Computed values

As2Te2S (P-1, triclinic) (temp. 300 K) was studied in r2SCAN+rVV10, where its median mean free path of heat-carrying phonons equals 18 nm, its median vg (heat carriers) equals 1.4 km s⁻¹ and its median τ of heat-carrying phonons equals 12 ps.
SrAg2Si2 (I4/mmm, tetragonal) was studied in r2SCAN, where its root-mean-square displacement of strontium along the c axis at 298 K equals 0.092 Å, its square root of the mean-square displacement (MSD) of Sr along an axis normal to c at 298 K equals 0.084 Å, its root-mean-square displacement of silver along the c axis at 298 K equals 0.095 Å, its square root of the mean-square displacement (MSD) of Ag along an axis normal to c at 298 K equals 0.103 Å, its root-mean-square displacement of silicon along the c axis at 298 K equals 0.083 Å and its square root of the mean-square displacement (MSD) of Si along an axis normal to c at 298 K equals 0.089 Å.
BaAg2SiS4 (I222, orthorhombic) was studied in r2SCAN, where its electron effective mass along [100] equals 0.23 m_e, its me* along b equals 0.29 m_e and its c-axis electron effective mass equals 0.45 m_e.
The V_N defect in ordered In0.75Ga0.25N (Cm, monoclinic) (2a position with (x, y, z) = (0.43, 0, 0.1)) was studied in HSE06 (remark: further charges may be stable), where its (+1/0) level relative to the valence band maximum equals 1.02 eV and its donor ionization energy (+1/0) equals 0.00 eV.
Within r2SCAN, Ba4Pt2In3 (C2/m) is found to have a 5d-projected local density of states at the Fermi level per eV per barium atom of 0.49, a 5d-projected local density of states at the Fermi level per eV per platinum atom of 0.18, a 5s-projected local density of states at the Fermi level per eV per indium atom of 0.037 and a 5p-projected local density of states at the Fermi level per eV per indium atom of 0.50.
In experiments on Zn2Mn3O8 (ordered spinel), the density is 5.06 g/cm³ (X-ray density). Zn2Mn3O8 (C2/m, monoclinic) was studied in r2SCAN+U, where its G equals 54.1 GPa, its Young modulus equals 146 GPa, its Poisson's ratio equals 0.35, its mass density equals 5.29 g/cm3, its B equals 161 GPa and its A^U equals 5.1.
Sc2In4O9 (P-3c1, trigonal) was studied in r2SCAN, where its max. polar LO freq. equals 650 1/cm.
Tl4O3 (P21/m, monoclinic) (carriers: both) was studied in HSE06, where its min[E_CB2(k) − E_CB1(k)] for k near the CBM (HSE06) equals 0.04 eV, its minimum vertical separation between the two lowest conduction bands near the CBM (HSE06, up to 5 eV) equals 0.04 eV, its HSE06 hole effective mass along the lightest direction equals 0.71 m_e, its mh* in the heaviest direction (HSE06) equals 0.96 m_e, its HSE06 density-of-states hole mass mdh equals 1.30 m_e and its assured hole density-of-states effective mass (HSE06) equals 1.22 m_e.
Within r2SCAN+SOC, CaAg2Se2 (P-3m1, trigonal) is found to have a V/N of 23.1 Å^3/atom.
ScAl5N6 (P3m1) was studied in PBEsol, where its total (electronic + ionic) dielectric constant equals 9.8.
SbO2F (P21/c, monoclinic) was studied in r2SCAN+rVV10, where its magnetic moment equals 0.00 μ_B/atom.
Within PBEsol, MoAu5 (Amm2, orthorhombic) is found to have a magnetic moment of 0.14 μ_B/atom.
CuIn2AsS2 (I-4m2, tetragonal) (temp. 300 K) was studied in r2SCAN, where its lattice thermal conductivity κL in the a direction equals 6.8 W/(m·K), its κ_lat (b axis) equals 6.8 W/(m·K) and its lattice thermal conductivity along the c axis equals 5.0 W/(m·K).
Within HSE06, La4Ag3Zn (P4/mmm) (at 2 GPa) (remark: without LO-TO splitting) is found to have a highest phonon wavenumber at q = 0 (without LO–TO splitting) of 126 1/cm.
Within r2SCAN+U, NiSeO4 (C2/c, monoclinic) is found to have an average Bader volume of Ni of 11.6 Å3, an average Bader volume of Se of 7.8 Å3 and an average Bader volume of O of 15.8 Å3.
Ba3Ti2S6 (I4/mmm, tetragonal) (+0.5% isotropic strain within the (001) plane) was studied in MACE-MPA-0 (machine-learned potential), where its strain energy Es equals 0.384 meV/atom and its average in-plane normal stress (+ tensile, − compressive) equals 0.471 GPa.